Within MACE-MPA-0 (machine-learned potential), K2Zr2O5 (C2/m, no. 12) is found to have a cell volume V of 346.8 Å³ and a number of atoms in the cell of 18.

AlV5O10 (P-1, no. 2) was studied in r2SCAN+U, where its cell volume V (16 atoms) equals 160.0 Å³.

2H-MoS2 (P6_3/mmc, no. 194) was studied in r2SCAN+rVV10, where its cell volume V (Z = 2) equals 109.3 Å³.

Within PET-OMAD-S (machine-learned potential), Sr2CaMoO6 (Fm-3m, no. 225) is found to have a cell volume V of 554.4 Å³ and a number of formula units Z of 4.

Within rev-vdW-DF2, 1T-NiTe2 (P-3m1, no. 164) is found to have a cell volume V (3 atoms) of 67.91 Å³.

Na2ZnSiTe4 (I-4, no. 82) was studied in DFT-HSE06, where its cell volume V (16 atoms) equals 532.2 Å³.

InAlN2 (P3m1) was studied in PET-OMAD-S (machine-learned potential), where its cell volume V equals 51.68 Å³ and its number of atoms in the cell equals 4.

LaScSe3 (Pnma) was studied in PET-OMat-S+D3(BJ) (machine-learned potential), where its cell volume V equals 500.9 Å³, its number of atoms in the cell equals 20 and its volume per atom equals 25.04 Å³.

SnSe (I4/m, no. 87) was studied in DFT-HSE06, where its cell volume V equals 554.6 Å³ and its number of atoms in the cell equals 16.

Within rev-vdW-DF2, Pd4Te3SeCl8 (Cm, no. 8) is found to have a cell volume V (Z = 2) of 741.2 Å³.

Within PET-OMat-S (machine-learned potential), Cs4RuO4 (I4/m, no. 87) (remark: not the ground state) is found to have a cell volume V of 463.4 Å³ and a number of formula units Z of 2.

Zr3C2As2 (R-3m) was studied in DFT-PBEsol, where its cell volume V (hexagonal axes, Z = 3) equals 323.0 Å³ and its volume per atom equals 15.38 Å³.